First-principles data

formula & symmetry & case & functional & remark & result \\
\hline
α-Nd2S3 & - & temp. 300 K & r2SCAN meta-GGA & - & median vg (heat carriers, lowest-κ direction) 1.9 km s⁻¹; median heat-carrier lifetime in the least thermally conductive direction 11 ps \\
BiZnO3 & R3 & - & r²SCAN+SOC & The undoped crystal's own electrons and holes change the coefficient by 10 μV/K or more up to 10¹⁸ per cm³ at 600 K and up to 10¹⁹ at 900 K, and the second set's often at heavier doping and lower temperature too. Those values, of which some even have their sign reversed, hang on the gap, and on giving electrons and holes the same relaxation time. r2SCAN usually makes a gap too narrow. HSE06 gives these bands a gap of 1.46 eV & S (undoped, 600 K) -250 uV/K; S (undoped, 900 K) -214 uV/K \\
AlNi14Si & P4/mmm, tetragonal & - & r2SCAN meta-GGA & - & formation energy from the elements -0.2 eV/atom \\
Al2Mg2Tm3 & Cmmm, orthorhombic & - & r2SCAN meta-GGA & - & maximum ρλ over the transport axes 31.1 ×10⁻¹⁶ Ω m² \\
Ba3Fe2ZrO9 & P-3m1 & - & r²SCAN+U & - & slope of ln(magnetic moment) vs. ln(volume) 0.37; modulus of hydrostatic compression 149 GPa \\
Al4CuPd3Ca2 & P-4m2, tetragonal & - & r2SCAN meta-GGA & - & mean Bader effective charge QB of Ca 1.43 e; mean Bader effective charge QB of Pd -2.46 e; mean Bader effective charge QB of Cu -1.19 e; mean Bader effective charge QB of Al 1.43 e \\
K2RbNbO4 & I-4 & - & DFT-LDA & doubtful: it includes the strain energy of another functional's geometry & formation energy from the elements -2.4 eV/atom \\
ScNbCo2Bi2 & Pmn21 & (001) surface, ending in Co over NbBi & r2SCAN meta-GGA & - & work function 3.5 eV \\
Zn3CuPt & C2/c, monoclinic & - & r2SCAN meta-GGA & - & unscreened Drude plasma frequency ħω_p 6.92 eV; smallest eigenvalue of the unscreened plasma frequency tensor 6.26 eV; lowest volume plasmon energy Ep 15.11 eV; plasmonic FOM (−Re ε/Im ε) at 633 nm 1.0; percentage of solar radiation absorbed by an opaque slab 27 %; luminous transmittance of a 10 nm thick film 34 % \\
Ga8IrLa2 & P4/mmm, tetragonal & - & r2SCAN meta-GGA & - & lightness in the CIE L*a*b* color space 84; redness (a*) -1; CIE b* 1; C* (CIELAB color) 1 \\
InPbSbBr6 & P-31c, trigonal & 121Sb Mössbauer spectrum & r²SCAN+rVV10 & - & δIS (Sb, rel. to InSb) -9.70 mm/s; e²qQ for Sb -0.22 mm/s; principal EFG component Vzz at the Sb site 0.50 ×10²¹ V/m²; (Vxx − Vyy)/Vzz at the Sb site 0.00 \\
FeV3Hf2 & P6_3/mmc, hexagonal & - & r2SCAN meta-GGA & - & 5d orbital population per Hf atom (occupied states) 3.2; occupied Hf 5d band centre relative to EF -1.50 eV; 3d orbital population per V atom (occupied states) 3.9; occupied V 3d band centre relative to EF -1.35 eV; 3d orbital population per Fe atom (occupied states) 6.8; occupied Fe 3d band centre relative to EF -2.22 eV \\
Co4Ta3Ge2Si2 & Immm, orthorhombic & - & r2SCAN meta-GGA & - & formation energy from the elements -0.4 eV/atom \\
GaZn8Mg3 & R3m, rhombohedral & - & r2SCAN meta-GGA & - & elastic stiffness constant C11 110 GPa; elastic stiffness constant C12 55.8 GPa; elastic stiffness constant C13 50.7 GPa; elastic stiffness constant C33 119 GPa; elastic stiffness constant C44 16.3 GPa; elastic stiffness constant C14 -7.7 GPa \\
GaMg2PN4 & Pmn2_1, orthorhombic & zinc dopant on a gallium site (ZnGa) & r²SCAN with HSE06 band edges & further charges may be stable & number of unpaired spins in charge state 0 1; number of unpaired spins in charge state -1 0.00 \\
Ir2V3Ta3 & Pmm2, orthorhombic & - & r2SCAN meta-GGA & - & maximum ρλ over the transport axes 16.4 ×10⁻¹⁶ Ω m² \\